tetragonal LaSi2NbO8 [I-4m2, no. 119]; SevenNet-0 (machine-learned potential); conventional cell volume (24 atoms): 292.0 Å³; volume per atom: 12.17 Å³
monoclinic Cs2ZnSbH [P21/m, no. 11]; PBEsol; conventional cell volume (Z = 2): 343.4 Å³
cubic perovskite LiBaH3; SevenNet-0+D3(BJ) (machine-learned potential); conventional cell volume: 61.51 Å³; number of formula units Z: 1
triclinic ZnSb [P-1, no. 2]; r2SCAN; conventional cell volume (Z = 2): 104.9 Å³
tetragonal W3B2 [P4/mbm, no. 127]; HSE06; conventional cell volume (10 atoms): 114.0 Å³
tetragonal AuCrF3 [P4/mmm, no. 123]; r²SCAN+U; conventional cell volume (5 atoms): 65.40 Å³; volume per atom: 13.08 Å³
Al4PAsSb2 [Pmm2]; MS1; conventional cell volume: 205.2 Å³; number of formula units Z: 1
tetragonal CoCrS2 [P-4m2, no. 115]; r²SCAN+rVV10; conventional cell volume (4 atoms): 71.56 Å³
monoclinic W3Mo [P2/m, no. 10]; revTPSS; conventional cell volume: 63.01 Å³; number of formula units Z: 1
Mo7Ni [P2/m]; MACE-MPA-0 (machine-learned potential); conventional cell volume (8 atoms): 121.1 Å³; volume per atom: 15.14 Å³
trigonal SiGe [P-3m1, no. 164]; SevenNet-0 (machine-learned potential); conventional cell volume: 87.91 Å³; number of formula units Z: 2
cubic MgScCu4 [F-43m, no. 216]; PET-OMat-S (machine-learned potential); conventional cell volume: 350.7 Å³; number of formula units Z: 4; volume per atom: 14.61 Å³
2H delafossite AgInO2; PBEsol; conventional cell volume (8 atoms): 117.3 Å³
triclinic C11H7AuIN [P-1, no. 2]; r²SCAN+rVV10; conventional cell volume: 527.9 Å³; number of formula units Z: 2; volume per atom: 12.57 Å³
CoRh3As4 [Pm]; r2SCAN; conventional cell volume (8 atoms): 120.1 Å³; volume per atom: 15.02 Å³
HfSnO4 [Cmmm]; PET-MAD-S 1.6 (machine-learned potential); conventional cell volume (12 atoms): 147.9 Å³
orthorhombic Ba4Y2Cu5FeO14 [Cmmm, no. 65]; r²SCAN+U; conventional cell volume (52 atoms): 692.6 Å³; volume per atom: 13.32 Å³
trigonal Sn6Pb5Si5 [P3m1, no. 156]; MACE-MPA-0 (machine-learned potential); conventional cell volume: 512.9 Å³; number of formula units Z: 1
Hf2FePd [P4/mmm]; r2SCAN; conventional cell volume: 68.20 Å³; number of atoms in the cell: 4
cubic KGa6 [Pm-3m, no. 221]; r2SCAN; conventional cell volume: 215.1 Å³; number of atoms in the cell: 7; volume per atom: 30.73 Å³
FePtAgCu [I-4m2]; MACE-MPA-0 (machine-learned potential); conventional cell volume (Z = 2): 115.4 Å³
trigonal PtSeTe [P3m1, no. 156]; r²SCAN+D3(BJ); conventional cell volume: 67.28 Å³; number of atoms in the cell: 3; volume per atom: 22.43 Å³
monoclinic Cu2ZnGeSeS3 [Cm, no. 8]; PBEsol; conventional cell volume (Z = 2): 302.8 Å³
orthorhombic BaAg3Al5 [Cmcm, no. 63]; r2SCAN; conventional cell volume (36 atoms): 750.2 Å³
triclinic ZnIn3AsTe4 [P1, no. 1]; PBEsol; conventional cell volume: 572.0 Å³; number of atoms in the cell: 18; volume per atom: 31.78 Å³
hexagonal NiPdTe3 [P63mc, no. 186]; r²SCAN+rVV10; conventional cell volume: 220.3 Å³; number of formula units Z: 2; volume per atom: 22.03 Å³
Cs3TlSn2Cl12 [P-4m2]; PBEsol; conventional cell volume (Z = 1): 536.1 Å³
AlIn3P2Sb2 [Cm]; HSE06; conventional cell volume: 454.3 Å³; number of atoms in the cell: 16
orthorhombic perovskite YGaO3; MACE-MPA-0 (machine-learned potential); conventional cell volume: 227.7 Å³; number of formula units Z: 4
Ag [Fm-3m]; optB88-vdW; conventional cell volume (4 atoms): 71.18 Å³; volume per atom: 17.80 Å³
tetragonal Cs2InBr5 [I4mm, no. 107]; PBE0; conventional cell volume (Z = 2): 694.1 Å³; volume per atom: 43.38 Å³
monoclinic Pd7Ga3 [C2/m, no. 12]; r2SCAN; conventional cell volume: 293.4 Å³; number of formula units Z: 2